Computed values

At the r2SCAN+rVV10 level, GeSiHI in P3m1 shows a cell volume V (Z = 1) of 96.32 Å³ and a volume per atom of 24.08 Å³.